DFT results

MgZrAu (P-62m) by r2SCAN meta-GGA => hull distance 34 meV atom⁻¹, cohesive energy per atom 4.08 eV per atom, electronic density of states at the Fermi level N(EF) 0.87 per eV per atom, unenhanced Sommerfeld coefficient γ 6.15 mJ/(mol K²), ρ_calc 8.72 g/cc, ΔEf with SOC -0.518 eV per atom
Sc2Mg2Co (I4/mmm) by r2SCAN meta-GGA => hull distance 0.0 meV atom⁻¹, cohesive energy per atom 3.43 eV per atom, electronic density of states at the Fermi level N(EF) 0.28 per eV per atom, unenhanced Sommerfeld coefficient γ 3.35 mJ/(mol K²), ρ_calc 3.25 g/cc
Au6Ba2GeSi (C2/m) by r2SCAN meta-GGA => hull distance 64 meV atom⁻¹, cohesive energy per atom 3.85 eV per atom, electronic density of states at the Fermi level N(EF) 0.35 per eV per atom, unenhanced Sommerfeld coefficient γ 8.2 mJ/(mol K²), ρ_calc 10.79 g/cc, ΔEf with SOC -0.531 eV per atom
MoVFeO7 (P-1) by r2SCAN+U => isochoric heat capacity CV at T = 50 K 36 J/(mol K), isochoric heat capacity CV at T = 100 K 85 J/(mol K), isochoric heat capacity CV at T = 200 K 149 J/(mol K), isochoric heat capacity CV at T = 298 K 183 J/(mol K), isochoric heat capacity CV at T = 600 K 225 J/(mol K), isochoric heat capacity CV at T = 1000 K 240 J/(mol K)